First-principles data

r²SCAN+rVV10 run on BaCmAgPo3 (space group Cmcm) finished: Ba-site V_zz = -2.69 ×10²¹ V/m², Ba quadrupolar asymmetry parameter η_Q = 0.17, unsigned quadrupole coupling constant (QCC) of Ba = 15.3 MHz, highest-frequency Ba NQR line = 7.71 MHz, Ag-site V_zz = 1.60 ×10²¹ V/m², Ag quadrupolar asymmetry parameter η_Q = 0.92
DFT-r2SCAN run on CuPd₂Pt₆ (space group P6̄m2) finished: Pd-site V_zz = -2.58 ×10²¹ V/m², Pd quadrupolar asymmetry parameter η_Q = 0.00, unsigned quadrupole coupling constant (QCC) of Pd = 41.1 MHz, highest-frequency Pd NQR line = 12.3 MHz, Cu-site V_zz = -1.36 ×10²¹ V/m², Cu quadrupolar asymmetry parameter η_Q = 0.00
r²SCAN+rVV10 run on CsTlSiS3 (space group P-1) finished: Cs-site V_zz = 3.83 ×10²¹ V/m², Cs quadrupolar asymmetry parameter η_Q = 0.47, unsigned quadrupole coupling constant (QCC) of Cs = 0.318 MHz, highest-frequency Cs NQR line = 0.067 MHz, Tl-site V_zz = -14.3 ×10²¹ V/m², Tl quadrupolar asymmetry parameter η_Q = 0.37
DFT-r2SCAN run on Cu₃LaSi₂ (space group C2/m) finished: La-site V_zz = -2.33 ×10²¹ V/m², La quadrupolar asymmetry parameter η_Q = 0.96, unsigned quadrupole coupling constant (QCC) of La = 11.6 MHz, highest-frequency La NQR line = 2.24 MHz
r²SCAN+rVV10 run on Ca₂ORa₂Sb₂ (space group I4/mmm) finished: Sb-site V_zz = 3.30 ×10²¹ V/m², Sb quadrupolar asymmetry parameter η_Q = 0.00, unsigned quadrupole coupling constant (QCC) of Sb = 43.4 MHz, highest-frequency Sb NQR line = 13.0 MHz, O-site V_zz = 0.119 ×10²¹ V/m², O quadrupolar asymmetry parameter η_Q = 0.00
r²SCAN+rVV10 run on lanthanum yttrium sulfide (space group Pnma) finished: La-site V_zz = -11.5 ×10²¹ V/m², La quadrupolar asymmetry parameter η_Q = 0.56, unsigned quadrupole coupling constant (QCC) of La = 57.4 MHz, highest-frequency La NQR line = 11.9 MHz, Y-site V_zz = -2.48 ×10²¹ V/m², Y quadrupolar asymmetry parameter η_Q = 0.75
r²SCAN+rVV10 run on MgMo₆Te₆ (space group C2/m) finished: Mg-site V_zz = -1.61 ×10²¹ V/m², Mg quadrupolar asymmetry parameter η_Q = 0.35, unsigned quadrupole coupling constant (QCC) of Mg = 7.74 MHz, highest-frequency Mg NQR line = 2.27 MHz
DFT-r2SCAN run on Ag₁₆InSr₂ (space group R3m) finished: In-site V_zz = -2.34 ×10²¹ V/m², In quadrupolar asymmetry parameter η_Q = 0.00, unsigned quadrupole coupling constant (QCC) of In = 43.6 MHz, highest-frequency In NQR line = 7.27 MHz
r²SCAN+rVV10 run on Fr3Cl2F (space group P-3m1) finished: Cl-site V_zz = 0.59 ×10²¹ V/m², Cl quadrupolar asymmetry parameter η_Q = 0.00, unsigned quadrupole coupling constant (QCC) of Cl = 1.16 MHz, highest-frequency Cl NQR line = 0.582 MHz, F-site V_zz = -0.098 ×10²¹ V/m², F quadrupolar asymmetry parameter η_Q = 0.00
DFT-r2SCAN run on Ca3Cd2Tl (space group Cmmm) finished: Cd-site V_zz = -1.89 ×10²¹ V/m², Cd quadrupolar asymmetry parameter η_Q = 0.15, Tl-site V_zz = 6.37 ×10²¹ V/m², Tl quadrupolar asymmetry parameter η_Q = 0.02
r²SCAN+U run on Co₃Li₃MnO₈ (space group C2/m) finished: Mn-site V_zz = 2.23 ×10²¹ V/m², Mn quadrupolar asymmetry parameter η_Q = 0.67, unsigned quadrupole coupling constant (QCC) of Mn = 17.8 MHz, highest-frequency Mn NQR line = 4.97 MHz
r²SCAN+rVV10 run on zinc perrhenate (space group P3̄m1) finished: Zn-site V_zz = -0.026 ×10²¹ V/m², Zn quadrupolar asymmetry parameter η_Q = 0.00, unsigned quadrupole coupling constant (QCC) of Zn = 0.077 MHz, highest-frequency Zn NQR line = 0.023 MHz, Re-site V_zz = 1.73 ×10²¹ V/m², Re quadrupolar asymmetry parameter η_Q = 0.00
DFT-r2SCAN run on KCuHfS3 (space group Cmcm) finished: K-site V_zz = 1.10 ×10²¹ V/m², K quadrupolar asymmetry parameter η_Q = 0.85, unsigned quadrupole coupling constant (QCC) of K = 1.60 MHz, highest-frequency K NQR line = 0.893 MHz, Cu-site V_zz = 0.58 ×10²¹ V/m², Cu quadrupolar asymmetry parameter η_Q = 0.43
DFT-r2SCAN run on BiCs₃O₈P₂ (space group P3̄m1) finished: Bi-site V_zz = 14.0 ×10²¹ V/m², Bi quadrupolar asymmetry parameter η_Q = 0.00, unsigned quadrupole coupling constant (QCC) of Bi = 143 MHz, highest-frequency Bi NQR line = 23.8 MHz, P-site V_zz = -2.13 ×10²¹ V/m², P quadrupolar asymmetry parameter η_Q = 0.00
DFT-r2SCAN run on GaMgZn₁₄ (space group Amm2) finished: Mg-site V_zz = 1.86 ×10²¹ V/m², Mg quadrupolar asymmetry parameter η_Q = 0.00, unsigned quadrupole coupling constant (QCC) of Mg = 8.94 MHz, highest-frequency Mg NQR line = 2.68 MHz, Ga-site V_zz = 8.19 ×10²¹ V/m², Ga quadrupolar asymmetry parameter η_Q = 0.73
DFT-r2SCAN run on H₂NSc₂ (space group P3̄m1) finished: Sc-site V_zz = 0.30 ×10²¹ V/m², Sc quadrupolar asymmetry parameter η_Q = 0.00, unsigned quadrupole coupling constant (QCC) of Sc = 1.59 MHz, highest-frequency Sc NQR line = 0.340 MHz, N-site V_zz = -0.05 ×10²¹ V/m², N quadrupolar asymmetry parameter η_Q = 0.00